When CoFe3KMgO8 [P3, no. 143] is calculated with DFT-HSE06, the V/N is 12.7 Å^3/atom.
When Mn5Ni [Amm2, no. 38] is calculated with DFT-r2SCAN, the elastic constant C11 is 223 GPa, the elastic constant C12 is 26.2 GPa, the elastic constant C13 is 39.1 GPa, the elastic constant C22 is 190 GPa, the elastic constant C23 is 68.3 GPa and the elastic constant C33 is 178 GPa.
When Ba2MnTeSe2 [Pnma] is calculated with r2SCAN+rVV10, the total magnetic moment per atom is 0.00 μB per atom.
We ran DFT-HSE06 on Nb vacancy in Bi7Nb3O18 [P1] (site 1a at 0.43 0.96 0.41) and found that its donor level (+1/0) above Ev is 0.39 eV, its donor level (+1/0) below Ec is 2.86 eV, its acceptor level (0/−1) above Ev is 0.70 eV, its acceptor level (0/−1) below Ec is 2.55 eV, its transition level (−1/−5) above Ev is 1.26 eV and its transition level (−1/−5) below Ec is 2.00 eV.
When S-site Se in Bi3In4S10 [P-1, no. 2] (Wyckoff 2i, x = 0.37, y = 0.52, z = 0.9, growth conditions giving the defect its lowest formation energy) is calculated with r2SCAN with HSE06 band edges, the defect formation energy with EF halfway between the VBM and CBM is -0.01 eV.
When As4Ga4HgS [R3m, no. 160] is calculated with r2SCAN+rVV10, the calculated band-gap energy is 0.74 eV.
We ran DFT-HSE06 on NiRh2 [I4/mmm, no. 139] and found that its calculated band-gap energy is 0.00 eV.
When Rh-site Ag in Pd13Rh2 [P-1, no. 2] (1 out of 4) is calculated with HISS (remark: doubtful), the net spin magnetisation per cell is 15.78 μ_B and the maximum spin magnetic moment on a single atom is 1.797 μ_B.
When IN3Rb2 [P4/mbm, no. 127] is calculated with r2SCAN+rVV10, the E_hull is 0.0 meV/atom, the cohesive energy (E_coh) is 3.66 eV atom⁻¹, the ρ is 3.68 g/cc and the spin-orbit-corrected formation energy per atom is -0.737 eV atom⁻¹.
When KLi2As [R-3m] is calculated with DFT (LDA), the V/N is 21.9 Å^3/atom.
We ran HSE06+SOC on mobile holes (h⁺) in Cu6NbS8Ta [P-4m2, no. 115] and found that its max. power factor/τ (Seebeck magnitude ≥ 100 μV/K, T = 300 K) is 16 ×10¹⁰ W/(m K² s).
When B2CoCrO6 [C2/c, no. 15] is calculated with r2SCAN+U, the total magnetic moment per atom is 0.00 μB per atom.
When MnN2Sr [P2_1/c, no. 14] (600 K) is calculated with DFT-r2SCAN, the frequency at which the normalised accumulated lattice thermal conductivity for 100 nm crystallites reaches 50% is 61 cm^-1 and the frequency at which the normalised accumulated lattice thermal conductivity for 100 nm crystallites reaches 90% is 256 cm^-1.
When Sr2Ag3AuSb4 [P-4m2] is calculated with r2SCAN+rVV10, the L* is 70, the CIELAB a* (+ red, − green) is -3, the CIELAB b* is -8 and the CIE 1976 a,b chroma is 9.
We ran DFT-r2SCAN on Sc8AsP3Te4 [R-3m] and found that its spectral position of the reflectivity minimum is 480 nm and its reflectance at the local minimum of the reflection spectrum is 31 %.
We ran DFT-HSE06 on Ti-site Ga complexed with a vacant O site in rutile titanium dioxide [P4_2/mnm, no. 136] (remark: sensitive to the host's soft mode; shallow levels aren't counted) and found that its highest stable q is 2 e and its lowest stable charge state is 0 e.